Calculated properties

## Hf2Mn3Ni [No. 166]
r2SCAN meta-GGA results
magnetic moment per formula unit: 7.75 μB

## BaMoS3 [No. 174]
r2SCAN meta-GGA results
magnetic moment per formula unit: 0.00 μB

## MgZr2O5 [No. 63]
r2SCAN meta-GGA results
magnetic moment per formula unit: 0.00 μB

## TlAuS [No. 62]
r²SCAN+rVV10 results
magnetic moment per formula unit: 0.00 μB

## RuCo6Ni [No. 123]
DFT (PBEsol) results
remark: another spin order may be lower
magnetic moment per formula unit: 8.25 μB

## VSnS4 [P2/m]
r²SCAN+rVV10 results
remark: another spin order may be lower
magnetic moment per formula unit: 0.99 μB

## brezinaite (Cr3S4)
r2SCAN meta-GGA results
magnetic moment per formula unit: 0.00 μB

## Rb3Cu2PuCl9 [No. 12]
r²SCAN+rVV10 results
magnetic moment per formula unit: 4.00 μB

## TaIrB [No. 51]
DFT (PBE) results
magnetic moment per formula unit: 0.00 μB

## FeB-type LaSi
RPBE results
magnetic moment per formula unit: 0.00 μB

## Ba3U2PuO9 [No. 8]
r²SCAN+U results
magnetic moment per formula unit: 8.00 μB

## Sb(SO4)F [No. 2]
r²SCAN+rVV10 results
magnetic moment per formula unit: 0.00 μB